Computed values

triclinic CeInSiS₄ [P-1] / r2SCAN+rVV10 / magnetic moment 0.00 μB/formula unit
tetragonal TaVSe₅ [I4mm] / r²SCAN (remark: another spin order may be lower) / magnetic moment 0.85 μB/formula unit
Heusler LiNi2Ge [Fm-3m] / r²SCAN / magnetic moment 0.00 μB/formula unit
FeV(BO3)2 [P312] / r2SCAN+U / magnetic moment 3.0 μB/formula unit
trigonal GdO [P3m1] / r2SCAN+rVV10 (remark: the magnetic order is undecided) / magnetic moment 2.8 μB/formula unit
monoclinic Ca₂TaWO₆ [P2₁/m] / r2SCAN+U / magnetic moment 0.00 μB/formula unit
tetragonal Au₃Ge [I4/mmm] / r²SCAN / magnetic moment 0.00 μB/formula unit
hexagonal LaCrGe₃ [P6₃/mmc] / optB88-vdW (remark: other calculations of this phase find no net moment) / magnetic moment 1.19 μB/formula unit
BeGeN2 [Pna21] / r²SCAN / magnetic moment 0.00 μB/formula unit
monoclinic Ba₃Y₂Cu₂PtO₁₀ [C2/m] / r2SCAN+U / magnetic moment 0.00 μB/formula unit
tetragonal CdMnSi [P4/nmm] / HSE (remark: not the ground state) / magnetic moment 4.03 μB/formula unit
kesterite-type Cu₂ZnSiTe₄ / HSE / magnetic moment 0.00 μB/formula unit